Crystal & Symmetry & Functional & Remark & Zero-bias specific tunnel resistance [log₁₀ of Ω cm²] \\
\hline
delafossite CuInO$_{2}$ & R$\bar{3}$m, no. 166 & Kwant, on bands from HSE06 with spin-orbit coupling & or more, for an indirect gap, without phonons & 5 \\